First-principles data

r²SCAN+rVV10 run on Cd1 Cs1 Na1 O2 in C2/m, monoclinic finished: unit-cell volume = 369.4 Å³, number of formula units Z = 4
r²SCAN+rVV10 run on Br6 Ca1 Cs2 Hg1 in Fm3̄m, cubic finished: unit-cell volume = 1410 Å³, number of atoms in the cell = 40
PBEsol run on wurtzite aluminum antimonide in P6₃mc, hexagonal finished: unit-cell volume (Z = 2) = 117.3 Å³
PET-OMat-S (machine-learned potential) run on In1 O7 Si2 Y1 in C2, monoclinic finished: unit-cell volume (22 atoms) = 282.4 Å³
HSE06 run on Ni4Al in I4/m finished: unit-cell volume (10 atoms) = 108.7 Å³, volume per atom = 10.87 Å³
r2SCAN run on Ac1 B6 in Im3̄m, cubic finished: unit-cell volume (14 atoms) = 143.1 Å³
PET-OMat-S (machine-learned potential) run on Al2 Au3 Ga1 Se6 in C2/m, monoclinic finished: unit-cell volume = 577.4 Å³, number of formula units Z = 2
PET-OMAD-S (machine-learned potential) run on ZrGa2-type TiAl₂ finished: unit-cell volume = 186.6 Å³, number of formula units Z = 4, volume per atom = 15.55 Å³
r²SCAN+D3(BJ) run on Se1 Te2 in R3m, rhombohedral finished: unit-cell volume (hexagonal axes) = 277.4 Å³, number of formula units Z = 3
r2SCAN run on elpasolite-type (NH₄)₂NaFeF₆ finished: unit-cell volume (72 atoms) = 617.8 Å³
revTPSS run on Hf1 P3 Y2 in I4/mmm, tetragonal finished: unit-cell volume (Z = 2) = 247.6 Å³
r²SCAN+U run on Fe4Mo3O14 in P42/mcm finished: unit-cell volume (Z = 2) = 465.4 Å³, volume per atom = 11.08 Å³
PBEsol run on Ba1 Cs2 H4 in I4/mmm, tetragonal finished: unit-cell volume (14 atoms) = 400.1 Å³
PET-OMat-S (machine-learned potential) run on CaF2-type platinum dialuminide finished: unit-cell volume (12 atoms) = 211.5 Å³
PBEsol run on Ba1 Cu2 Ga1 S4 in I4̄2m, tetragonal finished: unit-cell volume (16 atoms) = 325.5 Å³, volume per atom = 20.34 Å³
PBEsol run on Co1 Li1 Te2 in R3̄m, rhombohedral finished: unit-cell volume (hexagonal axes) = 247.1 Å³, number of formula units Z = 3
PET-MAD (a learned potential that was trained on r²SCAN), at its own relaxed structure and not DFT's run on tungsten oxytetrachloride in I4, tetragonal finished: unit-cell volume (Z = 2) = 304.0 Å³
r²SCAN+rVV10 run on CuBr2 in Pbca finished: unit-cell volume (Z = 4) = 284.9 Å³
rigid-ion Morse (force field) run on BaTiO3 in Amm2 (remark: doubtful) finished: unit-cell volume (10 atoms) = 128.2 Å³
PBEsol run on As1 Co1 Pd1 in F4̄3m, cubic finished: unit-cell volume (12 atoms) = 174.4 Å³
AM05 run on Li1 O2 V1 in R3̄m, rhombohedral finished: unit-cell volume (hexagonal axes, Z = 3) = 99.24 Å³, volume per atom = 8.270 Å³
r²SCAN+D3(BJ) run on As1 Ca1 Cd1 Cl1 in R3̄m, rhombohedral finished: unit-cell volume (hexagonal axes, 24 atoms) = 588.9 Å³
r2SCAN run on double perovskite Sr₂MgUO₆ finished: unit-cell volume = 275.8 Å³, number of formula units Z = 2
PBEsol run on Au3 Se2 in P4mm, tetragonal finished: unit-cell volume = 103.2 Å³, number of formula units Z = 1
r2SCAN run on Mo1 Sn1 Zr6 in Pm3̄, cubic finished: unit-cell volume (8 atoms) = 172.8 Å³, volume per atom = 21.60 Å³
r2SCAN run on MoW2O9 in Cmmm finished: unit-cell volume (24 atoms) = 357.9 Å³, volume per atom = 14.91 Å³
r2SCAN run on Cu2 Nb1 Si4 V1 in P4mm, tetragonal finished: unit-cell volume = 106.0 Å³, number of atoms in the cell = 8
PBEsol run on Bi4 C1 Zr4 in I4/mmm, tetragonal finished: unit-cell volume = 566.6 Å³, number of atoms in the cell = 18
r2SCAN run on Pd21 Rh3 Y8 in Fm3̄m, cubic finished: unit-cell volume = 4372 Å³, number of atoms in the cell = 256
PET-OMAD-S (machine-learned potential) run on Ca1 Mg6 Pd1 in P4/mmm, tetragonal finished: unit-cell volume = 199.2 Å³, number of formula units Z = 1
r2SCAN run on Co1 Ir1 O8 Sb2 in P1̄, triclinic finished: unit-cell volume = 133.9 Å³, number of atoms in the cell = 12
PBEsol run on O7 Sc2 Zr2 in Fd3̄m, cubic finished: unit-cell volume (Z = 8) = 1045 Å³, volume per atom = 11.87 Å³